DFT results

Na₂LaAcO₂N₂H₂ in C2/m by PBE0 => conventional cell volume (20 atoms) 299.4 Å³
Cr₆RuPd in Pm3̄ by PET-OMat-S (machine-learned potential) => volume of the unit cell 99.77 Å³, number of formula units Z 1
Sc₃RuB₇ in Cmcm by DFT (r2SCAN) => conventional cell volume 447.0 Å³, number of atoms in the cell 44
AgP₂BiSe₆ in R3̄ by r2SCAN+rVV10 => unit cell volume (hexagonal axes, Z = 6) 1542 Å³
K₂AgAuBr₆ in P2₁/c by r2SCAN+rVV10 => unit cell volume 616.0 Å³, number of atoms in the cell 20, volume per atom 30.80 Å³
Li3FeSiO5 in Pna21 by r2SCAN+U => unit cell volume 411.2 Å³, number of atoms in the cell 40, volume per atom 10.28 Å³
Be₂GeSiAs₃P in P1 by MACE-MPA-0+D3(BJ) (machine-learned potential) => unit cell volume 147.6 Å³, number of formula units Z 1
Zn2InTi2TaO10 in Pbcm by r2SCANh => unit cell volume 780.8 Å³, number of atoms in the cell 64, volume per atom 12.20 Å³
Cd₃Hg₃S₂Te₄ in P3m1 by DFT (PBEsol) => unit cell volume (Z = 1) 374.6 Å³
PdNiAuZn in P4222 by DFT (PBE) => unit cell volume 228.4 Å³, number of atoms in the cell 16
YCd₃ in Fm3̄m by PET-OMat-S (machine-learned potential) => conventional cell volume 372.4 Å³, number of formula units Z 4, volume per atom 23.28 Å³
Ta₄Pt₅ in I4/mmm by DFT (r2SCAN) => volume of the unit cell 293.4 Å³, number of formula units Z 2
RbGa3 in I-4m2 by DFT (PBE) => conventional cell volume 624.5 Å³, number of atoms in the cell 24, volume per atom 26.02 Å³
MnSe in P4/nmm by rev-vdW-DF2 => unit cell volume (4 atoms) 73.75 Å³, volume per atom 18.44 Å³
yttrium tantalate in Cmc2₁ by DFT (PBEsol) => volume of the conventional unit cell 312.6 Å³, number of atoms in the cell 24
SnGe₃Si₆ in I4̄m2 by DFT (r2SCAN) => cell volume V 443.0 Å³, number of formula units Z 2
MnNi₃Al₂ in P4/mmm by DFT (PBEsol) => unit-cell volume (6 atoms) 70.51 Å³, volume per atom 11.75 Å³
MgZn₃Se₃Te in R3m by DFT (r2SCAN) => unit-cell volume (hexagonal axes) 602.7 Å³, number of atoms in the cell 24
vanadium diboride in R3̄m by r2SCAN+rVV10 => cell volume (hexagonal axes, Z = 3) 79.09 Å³, volume per atom 8.788 Å³
Cr2RhN in P-6m2 by DFT (r2SCAN) => volume of the conventional unit cell 44.72 Å³, number of formula units Z 1
wurtzite zinc oxide in P6₃mc by rSCAN => volume of the conventional unit cell (Z = 2) 47.03 Å³, volume per atom 11.76 Å³
V₅RhSi₂ in P4̄m2 by DFT (PBEsol) => unit-cell volume (Z = 1) 100.4 Å³, volume per atom 12.55 Å³
Ti2Sb2TeSe in Imm2 by DFT (PBEsol) => volume of the conventional unit cell 257.1 Å³, number of formula units Z 2
TaNb3Mo2C3 in P3m1 by DFT (PBE) => volume of the unit cell (Z = 1) 122.3 Å³